DFT results

| compound | symmetry | case | theory | result |
|---|---|---|---|---|
| Ti3In | No. 221 | - | r²SCAN | mean Bader basin volume (Ti) 15.4 Å³; mean Bader basin volume (In) 28.4 Å³ |
| Sc5O2 | No. 15 | C_O center, with 25% carbon | r²SCAN | lattice constant a 14.38 Å; lattice constant b 5.555 Å; lattice constant c 6.187 Å; mean distance from the doped site to its 6 nearest neighbours 2.275 Å; change in volume per atom 1.962 % |